Computed values

MgAg6Au (space group #123) | r2SCAN meta-GGA | Re εr at 633 nm wavelength: -17 | imaginary part of the dielectric function at 633 nm: 3.0
Ca2Sc2Sn2O (space group #139) | r2SCAN meta-GGA | Re εr at 633 nm wavelength: 8.4 | imaginary part of the dielectric function at 633 nm: 13
WPd6Cu (space group #123) | r2SCAN meta-GGA | Re εr at 633 nm wavelength: -10 | imaginary part of the dielectric function at 633 nm: 43
Y4BiSbSe2 (space group #10) | r2SCAN+rVV10 | Re εr at 633 nm wavelength: 5.6 | imaginary part of the dielectric function at 633 nm: 6.3